cerium ruthenium hydride (CeRuH6) (No. 166) / r2SCAN / m_h* (ab plane): 2.9 m_e / m_h* along c: 5.4 m_e
InPbClF2 (No. 11) / r²SCAN+rVV10 / energy separation between the two highest valence bands: 0.58 eV
SrMgS2O8 (No. 148), temp. 600 K / r2SCAN / frequency ω at which the normalized cumulative κ_L of 100 nm grains reaches 50%: 78 cm⁻¹ / frequency ω at which the normalized cumulative κ_L of 100 nm grains reaches 90%: 324 cm⁻¹
ZnGeP2(110) on ZnSiAs2(110) / r²SCAN+rVV10 with dielectric-dependent hybrid r²SCAN band edges (remark: not checked against measurements) / ΔE_v (film relative to the substrate): -0.21 eV / ΔE_c (film relative to the substrate): -0.10 eV
NiRuIrPt intermetallic (No. 99) / r2SCAN (remark: metallic, and in good metals electrons carry most of the heat) / K/μ: 1.79 / longitudinal sound velocity: 5.44 km/s / sound velocity v_T (shear mode): 3.08 km/s / mean sound velocity v_m: 3.42 km/s / T_D: 429 K / κ_ph,min: 1.1 W/(m·K)
lithium nickel aluminum oxide (Li3Ni2Al3O8) (No. 12) / r²SCAN+U / volume per atom: 8.3 Å³/atom
ZnCdMg2Se2S2 (No. 8) / HISS (remark: doubtful: it includes the strain energy of another functional's geometry) / mixing enthalpy with respect to Cm Mg2CdZnSe4 and Cm Mg2CdZnS4: 5.058 meV/atom
Ba2LiO3 (Immm) / PBEsol / incompressibility: 70 GPa
sodium neptunium tantalum nitride (Na3Np2TaN6) (No. 12) / HSE06 / calculated energy gap: 0.57 eV
tantalum vanadium nitride (TaVN2) (No. 36) / PET-OMat-S (machine-learned potential) / minimum optical phonon frequency ω_min at the Γ point (imaginary modes negative): 188.5 cm⁻¹
BaSrSb2O4Cl2 (Amm2) / GAM / polycrystalline longitudinal sound velocity: 3.687 km/s / transverse wave speed c_T in a polycrystalline solid: 1.903 km/s / elastic Debye temperature θ_D: 229.1 K
barium strontium iron nitride (Ba2SrFeN3) (No. 2) / r2SCAN / maximum local magnetic moment: 1.52 Bohr magnetons / saturation magnetization: 0.00 T / energy gain of the FM state over the most stable alternative spin configuration: -38 meV per magnetic atom